First-principles data

Compound & Symmetry & Method & Result \\
\hline
NiMgZn5 & P4/mmm & MACE-MPA-0 (machine-learned potential) & unit cell volume (7 atoms) 111.7 Å³; volume per atom 15.95 Å³ \\
AgAlSnS4 & I-4 & GGA-PBEsol & unit cell volume (14 atoms) 324.7 Å³; volume per atom 23.19 Å³ \\
Co3Fe & C2/m & MEAM (force field) & unit cell volume 90.38 Å³; number of atoms in the cell 8 \\
In2TaO5 & Immm & r²SCAN & unit cell volume (16 atoms) 238.9 Å³ \\
RbAlS2 & C2/c & LDA & unit cell volume 413.2 Å³; number of formula units Z 4 \\
Ni3O4 & Cmmm & r²SCAN & unit cell volume 136.6 Å³; number of formula units Z 2 \\
SrZnAsI & Pmm2 & PBE+D3(BJ) & unit cell volume 150.5 Å³; number of atoms in the cell 4 \\
AlTiC2 & R-3m & GGA-PBE & unit cell volume (hexagonal axes) 120.3 Å³; number of formula units Z 3 \\
MgAgSn2 & P4/mmm & r²SCAN & unit cell volume (Z = 1) 90.00 Å³; volume per atom 22.50 Å³ \\
CuFeHf2O6 & R3 & PET-OMat-S (machine-learned potential) & unit cell volume (hexagonal axes, Z = 3) 356.0 Å³ \\
ZnHF & Pmn21 & GGA-PBEsol & unit cell volume 59.82 Å³; number of atoms in the cell 6 \\
HfNbSiGeO8 & I-4m2 & LDA & unit cell volume 259.0 Å³; number of atoms in the cell 24 \\
LiBiO2(OH)2 & P21/c & r2SCAN+rVV10 & unit cell volume (Z = 2) 148.6 Å³ \\
NaCuBrI & P3m1 & HSE & unit cell volume 127.5 Å³; number of atoms in the cell 4 \\
V2AlB6 & P6/mmm & r²SCAN & unit cell volume (9 atoms) 71.10 Å³; volume per atom 7.900 Å³ \\
BaAg2SiS4 & I-42m & r2SCAN+rVV10 & unit cell volume 361.9 Å³; number of formula units Z 2 \\